## Cs₂Te₂Br (I4/mmm)
GGA-PBEsol results
unit cell volume (Z = 2): 400.3 Å³

## LiScPdGe (F-43m)
r²SCAN results
unit cell volume: 244.7 Å³
number of formula units Z: 4

## RuPt₂ (C2/m)
BEEF-vdW results
unit cell volume: 91.33 Å³
number of formula units Z: 2

## orthorhombic LiMgN
optB86b-vdW results
unit cell volume (Z = 4): 125.2 Å³

## Mo₃IrZn (Cmmm)
r²SCAN results
unit cell volume (Z = 4): 298.0 Å³

## Sn3PbGe8 (Cm)
MACE-MPA-0 (machine-learned potential) results
unit cell volume (Z = 2): 658.2 Å³
volume per atom: 27.42 Å³

## Sn2V2CGe3 (Pmm2)
HSE results
remark: doubtful: the cell isn't fully relaxed
conventional cell volume (Z = 1): 168.6 Å³

## Ta₂WSi₂C₅ (P3m1)
PET-OMat-S (machine-learned potential) results
unit cell volume: 249.9 Å³
number of atoms in the cell: 20

## Th₃RhIr₂Sn₃ (P-6)
r²SCAN results
cell volume V: 204.2 Å³
number of atoms in the cell: 9

## MoTaC₂ (P-3m1)
r²SCAN results
cell volume V: 44.33 Å³
number of atoms in the cell: 4

## MgZn₂O₃ (Imm2)
r²SCAN results
conventional cell volume: 141.6 Å³
number of formula units Z: 2

## NaMn₃Te₄ (P6₃/mmc)
r²SCAN results
unit cell volume (16 atoms): 417.1 Å³